| compound | symmetry | theory | remark | result |
|---|---|---|---|---|
| NbSi | Cmcm, no. 63 | PBEsol | - | volume of the conventional unit cell (Z = 4) 121.0 Å³ |
| B3S4Br | P3_121, no. 152 | r²SCAN | - | volume of the conventional unit cell 718.3 Å³; number of formula units Z 3 |
| Bi2Se2Te | R3m | GFN1-xTB (tight binding) | - | volume of the conventional unit cell (hexagonal axes) 406.2 Å³; number of atoms in the cell 15; volume per atom 27.08 Å³ |
| CuPdBa2 | P6_3/mmc, no. 194 | r2SCAN+rVV10 | - | volume of the conventional unit cell 289.0 Å³; number of atoms in the cell 8 |
| MoPt2 | I4/mmm | optB88-vdW | - | volume of the conventional unit cell 93.71 Å³; number of atoms in the cell 6 |
| Ti2CrFe | Fm-3m | r²SCAN | doubtful | volume of the conventional unit cell 220.4 Å³; number of formula units Z 4; volume per atom 13.77 Å³ |
| NiGe (nickel monogermanide) | P6_3/mmc, no. 194 | PET-OMat-S (machine-learned potential) | - | volume of the conventional unit cell (Z = 2) 56.59 Å³; volume per atom 14.15 Å³ |
| Nb3Te4 | P6_3/m, no. 176 | r²SCAN | - | volume of the conventional unit cell 370.8 Å³; number of atoms in the cell 14; volume per atom 26.48 Å³ |
| MgSc2 | Cmcm, no. 63 | vdW-DF-cx | - | volume of the conventional unit cell 278.9 Å³; number of formula units Z 4; volume per atom 23.24 Å³ |
| HgNaH3 | Pm-3m, no. 221 | r²SCAN | - | volume of the conventional unit cell 62.19 Å³; number of atoms in the cell 5; volume per atom 12.44 Å³ |
| HfPb2O4 | Fmm2, no. 42 | LDA | - | volume of the conventional unit cell 424.5 Å³; number of formula units Z 4 |
| Zr2CAl MAX phase | P63/mmc | revPBE | - | volume of the conventional unit cell 141.3 Å³; number of formula units Z 2 |
| Rb2UO4 (rubidium monouranate) | I4/mmm, no. 139 | r²SCAN | - | volume of the conventional unit cell 265.4 Å³; number of formula units Z 2; volume per atom 18.96 Å³ |
| cubic sodium tetraselenoantimonate | I-43m, no. 217 | LDA | - | volume of the conventional unit cell (16 atoms) 389.6 Å³; volume per atom 24.35 Å³ |
| AlNb | Pnma, no. 62 | r²SCAN | - | volume of the conventional unit cell 134.0 Å³; number of atoms in the cell 8 |
| Cu2GeS3 | Imm2 | WC | - | volume of the conventional unit cell 219.6 Å³; number of formula units Z 2; volume per atom 18.30 Å³ |